Computed values

formula  symmetry  functional  electronic specific heat coefficient γ [mJ/(mol K²)]
Lu$_2$NS  P6$_3$/mmc  PBEsol with the coupling to phonons  4.21
Hg$_2$La  P6/mmm  PBEsol with the coupling to phonons  8.75